formula	symmetry	functional	remark	total spin moment [μB/formula unit]
LiIO3	Pnma, No. 62	HSE	-	0.00
HfGd3O5N	Cmc21, No. 36	r²SCAN	-	0.00
FeLiNa2F6	P-3m1, No. 164	r²SCAN	another spin order may be lower	5.0
GaCoMn2	P4/mmm, No. 123	GGA-PBEsol	-	7.41
K4O(CO3)	C2/m	r²SCAN	-	0.00
TaVO4	F222, No. 22	vdW-DF-cx	another spin order may be lower	1.95
VRuO2F6	P1, No. 1	r²SCAN+rVV10	-	0.00
CrFe2Si	Fm-3m, No. 225	GGA-PBE	-	0.00